Simulation summary

crystal, space group, functional, lowest exciton binding energy including phonon screening [eV], radius a_X of the lowest-lying exciton (lattice polarisation included) [Å], phonon energy at which the cumulative ionic screening reaches 90% of its total [meV], phonon-screening-induced relative reduction in E_b of the lowest exciton [%], direct-exciton binding energy E_b divided by the energy ħω of the highest polar modes
10H-PbI2, P3m1, r2SCAN+rVV10, 0.0689, 10.7, 15, 47, 4.53